According to MACE-MPA-0 (machine-learned potential), Cu₂SiTe₃ (space group Cc, no. 9) has a volume of the conventional unit cell (24 atoms) of 642.6 Å³.
According to r²SCAN, Sr₂MoOS₃ (space group Pc, no. 7) has a cell volume V of 1198 Å³ and a number of atoms in the cell of 56.
According to PET-OMAD-S (machine-learned potential), ScAlTa₂O₈ (space group P2/m, no. 10) has a conventional cell volume (Z = 1) of 132.4 Å³.
At the GGA-PBEsol level, BaLaNiRuO₆ (space group I4̄, no. 82) (remark: doubtful: a missing or small moment may come from starting with too little spin, or none) shows a volume of the conventional unit cell of 241.5 Å³ and a number of formula units Z of 2.
According to GGA-PBEsol, Si2GeC (space group Cm) has a unit cell volume (16 atoms) of 240.8 Å³ and a volume per atom of 15.05 Å³.
At the r2SCAN+D3(BJ) level, YNbO4 (space group F-43m) shows a unit cell volume (24 atoms) of 768.4 Å³.
At the PBE+D3(BJ) level, ordered HgSe₀.₅Te₀.₅ (space group Pmc2₁, no. 26) shows a volume of the conventional unit cell of 261.8 Å³ and a number of atoms in the cell of 8.
At the SevenNet-l3i5 (machine-learned potential) level, AlInGa2O6 (space group Cm) shows a unit-cell volume of 228.3 Å³ and a number of formula units Z of 2.
According to r2SCAN+rVV10, Cs₄MnS₄ (space group Immm, no. 71) has a unit cell volume of 1317 Å³ and a number of atoms in the cell of 36.
According to r2SCAN+SOC, AgLaZnIn₂ (space group I4̄m2, no. 119) has a volume of the conventional unit cell (Z = 2) of 239.3 Å³.
According to HSE, HfSi (space group Fm-3m) has a cell volume of 151.1 Å³ and a number of atoms in the cell of 8.
According to GGA-PBEsol, Zn4S2SeTe (space group R3m) has a unit-cell volume (hexagonal axes) of 433.2 Å³ and a number of formula units Z of 3.
At the HSE06+D3 level, germanium monohydride (space group R3̄m, no. 166) (remark: doubtful: it relaxed to a cell whose proportions differ from the given one's by over 8%) shows a volume of the conventional unit cell (hexagonal axes) of 219.5 Å³, a number of formula units Z of 6 and a volume per atom of 18.29 Å³.
At the r²SCAN level, Pt₂B (space group Fddd, no. 70) shows a volume of the conventional unit cell of 629.3 Å³, a number of formula units Z of 16 and a volume per atom of 13.11 Å³.
According to r²SCAN, LiCaMgAsTe (space group P3m1, no. 156) has a cell volume V (Z = 1) of 123.5 Å³ and a volume per atom of 24.69 Å³.
At the GGA-PBEsol level, Hg₂AsBr (space group P3m1, no. 156) (remark: doubtful) shows a conventional cell volume (Z = 1) of 125.5 Å³ and a volume per atom of 31.36 Å³.
At the r²SCAN level, Ca2YTaN4 (space group P2/m) shows a unit cell volume of 106.9 Å³, a number of atoms in the cell of 8 and a volume per atom of 13.36 Å³.
At the PET-OMat-S (machine-learned potential) level, CoPtNi₂ (space group P4/mmm, no. 123) shows a unit cell volume (Z = 1) of 48.58 Å³.
According to r²SCAN, zinc aluminate spinel has a cell volume V (Z = 8) of 527.0 Å³.
According to r²SCAN, Pt3Te2 (space group R32) has a unit cell volume (hexagonal axes, 15 atoms) of 319.0 Å³.
According to r2SCAN+rVV10, C₁₃H₁₄O₇ (space group C2/c, no. 15) has a unit-cell volume of 1178 Å³ and a number of atoms in the cell of 136.
According to GGA-PBEsol, Mn₂Ni₄TlGa (space group R3̄m, no. 166) has a volume of the conventional unit cell (hexagonal axes) of 304.4 Å³ and a number of formula units Z of 3.
At the GGA-PBEsol level, Ta2MoZn (space group Fm-3m) shows a volume of the unit cell of 257.6 Å³, a number of formula units Z of 4 and a volume per atom of 16.10 Å³.
At the r²SCAN level, Ti₄AlC₂S (space group P6̄m2, no. 187) shows a unit cell volume (8 atoms) of 105.5 Å³.